First-principles data

Compound, Symmetry, System, Method, Remark, Poisson's ratio (Hill average), Longitudinal speed of sound in a polycrystal [km/s], Transverse speed of sound in a polycrystal [km/s], Elastic Debye temperature [K]
sulvanite-type Cu3VTe4, P-43m, -, r2SCAN, -, 0.241, 3.172, 1.853, 207.2
Br2Cl2MnRb2, Cmm2, 2/2 superlattice, PBEsol, not the ground state, 0.313, 2.989, 1.558, 165.3